Computed values

compound; symmetry; theory; Stokes shift of Eu²⁺ [eV]
Sr3PO4N; Cc; r2SCAN+U ΔSCF; 0.34